crystal  symmetry  case  method  remark  result
melt-quenched amorphous Ca<sub>24</sub>La<sub>44</sub>Ti<sub>26</sub>W<sub>6</sub>  -  -  DFT (r2SCAN)  a learned potential made the glass; the alloy has partly unmixed; not converged  thermopower at 300 K -0.1 μV/K
C<sub>13</sub>H<sub>9</sub>F<sub>2</sub>NO  P-1  -  r2SCAN+rVV10  -  elastic constant (C24) -0.7 GPa; elastic constant (C25) 0.6 GPa; elastic constant (C26) -0.4 GPa; elastic constant (C34) -9.4 GPa; elastic constant (C35) 5.2 GPa; elastic constant (C36) -1.3 GPa
Sr2PbSe3  Immm  -  r2SCAN+rVV10  -  field gradient Vzz (Sr) -0.46 ×10²¹ V/m²; field gradient's asymmetry (Sr) 0.08; quadrupole coupling size (Sr) 3.42 MHz; highest NQR line (Sr) 0.570 MHz; field gradient Vzz (Pb) -2.68 ×10²¹ V/m²; field gradient's asymmetry (Pb) 0.23
CaBiO<sub>2</sub>Cl  P2<sub>1</sub>/m  (0 1 0)-oriented surface, 6.1 Å thick film  DFT (r2SCAN)  -  surface energy 0.64 J/m²